Computed values

BaHfAu8Sb4 (C2/m) was studied in PET-OMAD-S (machine-learned potential), where its unit-cell volume equals 606.0 Å³ and its number of atoms in the cell equals 28.